{"compound": "type-I clathrate Si", "space_group": "Pm-3n", "method": "r2SCAN meta-GGA", "mean Si Bader volume [Å3]": 22.0}
{"compound": "HfCuB", "space_group": "Cmcm", "method": "r2SCAN meta-GGA", "mean Hf Bader volume [Å3]": 12.4, "mean Cu Bader volume [Å3]": 14.4, "mean B Bader volume [Å3]": 10.3}
{"compound": "Y₂MoO₄(SeO₃)₂", "space_group": "P-1", "method": "r2SCAN meta-GGA", "mean Y Bader volume [Å3]": 12.2, "mean Mo Bader volume [Å3]": 10.2, "mean Se Bader volume [Å3]": 13.4, "mean O Bader volume [Å3]": 14.0}
{"compound": "UCoGa", "space_group": "P-62m", "method": "r2SCAN meta-GGA", "mean U Bader volume [Å3]": 20.1, "mean Co Bader volume [Å3]": 14.7, "mean Ga Bader volume [Å3]": 15.2}
{"compound": "Cu₁₅ZnAl₄", "space_group": "P4/mmm", "method": "r2SCAN meta-GGA", "mean Cu Bader volume [Å3]": 13.4, "mean Zn Bader volume [Å3]": 11.7, "mean Al Bader volume [Å3]": 7.2}
{"compound": "L11 PdPt", "space_group": "R-3m", "method": "r2SCAN meta-GGA", "mean Pd Bader volume [Å3]": 14.1, "mean Pt Bader volume [Å3]": 16.0}
{"compound": "Ti₄WCo₅", "space_group": "P4/mmm", "method": "r2SCAN meta-GGA", "mean Ti Bader volume [Å3]": 9.8, "mean W Bader volume [Å3]": 15.9, "mean Co Bader volume [Å3]": 15.7}
{"compound": "InCrSe₂", "space_group": "R3m", "method": "r2SCAN meta-GGA", "mean In Bader volume [Å3]": 26.2, "mean Cr Bader volume [Å3]": 10.9, "mean Se Bader volume [Å3]": 27.1}
{"compound": "Ca₂Pt₃GeSi₄", "space_group": "P-4m2", "method": "r2SCAN meta-GGA", "mean Ca Bader volume [Å3]": 13.0, "mean Pt Bader volume [Å3]": 25.9, "mean Ge Bader volume [Å3]": 18.7, "mean Si Bader volume [Å3]": 13.6}
{"compound": "La₂Mg₁₆Zn", "space_group": "R3m", "method": "r2SCAN meta-GGA", "mean La Bader volume [Å3]": 30.5, "mean Mg Bader volume [Å3]": 14.8, "mean Zn Bader volume [Å3]": 36.6}
{"compound": "Mg₆NiSn", "space_group": "P4₂cm", "method": "r2SCAN meta-GGA", "mean Mg Bader volume [Å3]": 10.6, "mean Ni Bader volume [Å3]": 52.0, "mean Sn Bader volume [Å3]": 51.0}
{"compound": "Sr5Cd4In", "space_group": "P4/mmm", "method": "r2SCAN meta-GGA", "mean Sr Bader volume [Å3]": 22.5, "mean Cd Bader volume [Å3]": 43.1, "mean In Bader volume [Å3]": 45.5}
{"compound": "Sr2Pd4InSi3", "space_group": "P-4m2", "method": "r2SCAN meta-GGA", "mean Sr Bader volume [Å3]": 17.7, "mean Pd Bader volume [Å3]": 22.0, "mean In Bader volume [Å3]": 19.6, "mean Si Bader volume [Å3]": 17.6}
{"compound": "V₂Ni₅Ir₂", "space_group": "P-1", "method": "r2SCAN meta-GGA", "mean V Bader volume [Å3]": 9.2, "mean Ni Bader volume [Å3]": 11.1, "mean Ir Bader volume [Å3]": 16.7}
{"compound": "KAuPTe₃", "space_group": "C2/m", "method": "r²SCAN+rVV10", "mean K Bader volume [Å3]": 23.6, "mean Au Bader volume [Å3]": 34.1, "mean P Bader volume [Å3]": 19.2, "mean Te Bader volume [Å3]": 39.7}
{"compound": "Mg₈Sn", "space_group": "I4/mmm", "method": "r2SCAN meta-GGA", "mean Mg Bader volume [Å3]": 18.4, "mean Sn Bader volume [Å3]": 55.6}